DFT results

| Compound | Symmetry | Theory | Remark | Energy relative to the composition-weighted average of Pb₃Cd₂S₅ and Sn₃Cd₂S₅ in their C2/m forms [meV atom⁻¹] |
|---|---|---|---|---|
| tin lead cadmium sulfide (Sn₂PbCd₂S₅) | C2/m | LDA (VWN) | doubtful: it includes the strain energy of another functional's geometry | 1.057 |